r²SCAN with HSE06 band edges predicts that an Al vacancy defect (v_{Al}) in Al6Ge5 [R-3c, rhombohedral] has a unpaired electrons (charge -1) of 0.00, a unpaired electrons (charge -2) of 1 and a unpaired electrons (charge -3) of 0.00. r²SCAN with HSE06 band edges predicts that interstitial Y (Y_{i}) in CaY2S4 [Pnma, orthorhombic] has a unpaired electrons (charge +3) of 0.00, a unpaired electrons (charge +2) of 1 and a unpaired electrons (charge +1) of 2. r²SCAN+rVV10 with HSE06 band edges gives Cd-site Y (Y_{Cd}) in ordered Hg0.25Cd0.75Cl2 [R-3m, rhombohedral] a unpaired electrons (charge +1) of 0.00, a unpaired electrons (charge 0) of 1 and a unpaired electrons (charge -1) of 0.00. r²SCAN with HSE06 band edges gives O-site N (N_{O}) in calcio-olivine (Ca2SiO4) (site 4c at 0.41 0.25 0.25) a unpaired electrons (charge +1) of 2, a unpaired electrons (charge 0) of 1 and a unpaired electrons (charge -1) of 0.00.